Calculations on recoil-free γ-ray resonance absorption by tin-119 in Sn3ZnNi4Y2 (space group P-4m2) with r2SCAN yield a mean isomer shift against CaSnO3 or SnO2 of 1.62 mm/s.